Simulation summary

## tetragonal NbSn intermetallic (space group I4/mmm, #139)
PBEsol+DMFT results
electronic heat capacity coefficient γ: 4.348 mJ/(mol K²)

## Ba2ZnSi (space group P21/m)
r2SCAN results
energy above hull: 60 meV/atom
cohesive energy: 2.90 eV/atom
states at Fermi level: 0.30 per eV per atom
unenhanced Sommerfeld coefficient: 2.88 mJ/(mol K²)
density: 4.47 g/cm³

## Rb6I2BrCl2 (space group C2/m)
r²SCAN+rVV10 results
energy above hull: 45 meV/atom
cohesive energy: 2.86 eV/atom
states at Fermi level: 0.05 per eV per atom
unenhanced Sommerfeld coefficient: 1.3 mJ/(mol K²)
density: 3.04 g/cm³
formation energy with spin-orbit coupling: -1.762 eV/atom

## orthorhombic magnesium nickel phosphide Mg₂NiP₂ (space group Immm, #71)
PET-MAD, harmonic, on a structure that the potential relaxed and DFT didn't results
ratio of the lowest phonon gap's upper edge to its lower (1 if there is no gap) by a learned potential: 1.03
zero-point energy by a learned potential: 44.8 meV per atom
vibrational entropy at 298 K by a learned potential: 122.0 J/(mol K)

## Ag6AuSb (space group P-1)
r2SCAN results
energy above hull: 95 meV/atom
cohesive energy: 2.84 eV/atom
states at Fermi level: 0.22 per eV per atom
unenhanced Sommerfeld coefficient: 4.16 mJ/(mol K²)
density: 10.62 g/cm³
formation energy with spin-orbit coupling: 0.067 eV/atom

## monoclinic NbAg₂Au₂ intermetallic (space group Cm, #8)
PBEsol+DMFT results
electronic heat capacity coefficient γ: 15.155 mJ/(mol K²)

## tetragonal Ba₂AuZn₇ intermetallic (space group P4̄m2, #115)
r2SCAN results
energy above hull: 81 meV/atom
cohesive energy: 2.05 eV/atom
states at Fermi level: 0.61 per eV per atom
unenhanced Sommerfeld coefficient: 14.4 mJ/(mol K²)
density: 6.98 g/cm³
formation energy with spin-orbit coupling: -0.272 eV/atom

## amorphous Si70C17B13 at 2.531 g/cm³
r²SCAN+rVV10 results
remark: a learned potential made the glass
vibrational entropy at 300 K: 1.94 k_B per atom
zero-point energy: 78.0 meV/atom

## Sr3CuFe2O9 (space group P-3m1)
r²SCAN+U results
energy above hull: 48 meV/atom
states at Fermi level: 0.31 per eV per atom
unenhanced Sommerfeld coefficient: 11.1 mJ/(mol K²)
density: 5.71 g/cm³

## orthorhombic SnMnSb₂O₈ (space group Cmmm, #65)
r²SCAN+U results
vibrational entropy (50 K): 10 J/(mol K)
vibrational entropy (100 K): 46 J/(mol K)
vibrational entropy (200 K): 134 J/(mol K)
vibrational entropy (298 K): 214 J/(mol K)
vibrational entropy (600 K): 391 J/(mol K)
vibrational entropy (1000 K): 536 J/(mol K)

## tetragonal HfZrTiIn intermetallic (space group P4/nmm, #129)
r2SCAN results
energy above hull: 52 meV/atom
cohesive energy: 4.96 eV/atom
states at Fermi level: 0.97 per eV per atom
unenhanced Sommerfeld coefficient: 9.12 mJ/(mol K²)
density: 8.58 g/cm³
formation energy with spin-orbit coupling: -0.180 eV/atom

## cubic Ni₇Al intermetallic (space group Fm3̄m, #225)
PBEsol+DMFT results
electronic heat capacity coefficient γ: 84.72 mJ/(mol K²)

## orthorhombic SrAg₃Zn₂ intermetallic (space group Cmcm, #63)
r2SCAN results
energy above hull: 10 meV/atom
cohesive energy: 2.44 eV/atom
states at Fermi level: 0.38 per eV per atom
unenhanced Sommerfeld coefficient: 5.46 mJ/(mol K²)
density: 7.17 g/cm³

## tetragonal Co₄Ni₅ intermetallic (space group I4/mmm, #139), (001)-oriented surface, slab thickness = 3.5 Å
PBEsol+DMFT results
electronic heat capacity coefficient γ: 416.34 mJ/(mol K²)

## tetragonal calcium cobalt silicide CaCo₂Si₂ (space group I4/mmm, #139), +1.2% biaxial strain parallel to (001)
PBEsol+DMFT results
electronic heat capacity coefficient γ: 6.370 mJ/(mol K²)

## hexagonal YPt₃Cu₂ intermetallic (space group P6/mmm, #191)
r2SCAN results
energy above hull: 54 meV/atom
cohesive energy: 5.48 eV/atom
states at Fermi level: 0.49 per eV per atom
unenhanced Sommerfeld coefficient: 6.90 mJ/(mol K²)
density: 13.26 g/cm³
formation energy with spin-orbit coupling: -0.645 eV/atom